Computed values

| Crystal | Space group | Theory | States at the Fermi level [per eV per atom] |
|---|---|---|---|
| GeP3 | Pmm2 | DFT (r2SCAN) | 0.29 |